DFT results

Within r2SCAN meta-GGA, Sc2HfRu3Ge3 (Amm2) is found to have a number of electrons in occupied 3d states per Sc atom of 1.9, an E$_F$-referenced center of mass of the occupied Sc 3d partial DOS of -2.30 eV, a number of electrons in occupied 5d states per Hf atom of 3.0, an E$_F$-referenced center of mass of the occupied Hf 5d partial DOS of -2.82 eV, a number of electrons in occupied 4d states per Ru atom of 7.4 and an E$_F$-referenced center of mass of the occupied Ru 4d partial DOS of -2.51 eV.
Within r2SCAN meta-GGA, tetragonal FeNi$_2$Rh$_9$ (P4/mmm) is found to have a number of electrons in occupied 3d states per Fe atom of 6.4, an E$_F$-referenced center of mass of the occupied Fe 3d partial DOS of -3.46 eV, a number of electrons in occupied 3d states per Ni atom of 8.7, an E$_F$-referenced center of mass of the occupied Ni 3d partial DOS of -2.18 eV, a number of electrons in occupied 4d states per Rh atom of 8.2 and an E$_F$-referenced center of mass of the occupied Rh 4d partial DOS of -2.94 eV.
Within r2SCAN meta-GGA, hexagonal YScCTe (P$\bar{6}$m2) is found to have a number of electrons in occupied 4d states per Y atom of 2.0, a number of electrons in occupied 3d states per Sc atom of 1.7, a number of electrons in occupied 2p states per C atom of 3.5, an E$_F$-referenced center of mass of the occupied C 2p partial DOS of -1.82 eV, a number of electrons in occupied 5s states per Te atom of 1.7 and an E$_F$-referenced center of mass of the occupied Te 5s partial DOS of -11.62 eV.
tetragonal VPt$_4$Zn$_3$ (P4/mmm) was studied in r2SCAN meta-GGA, where its number of electrons in occupied 3d states per V atom equals 3.8, its E$_F$-referenced center of mass of the occupied V 3d partial DOS equals -1.97 eV, its number of electrons in occupied 5d states per Pt atom equals 9.2, its E$_F$-referenced center of mass of the occupied Pt 5d partial DOS equals -3.63 eV, its number of electrons in occupied 3d states per Zn atom equals 10 and its E$_F$-referenced center of mass of the occupied Zn 3d partial DOS equals -7.47 eV.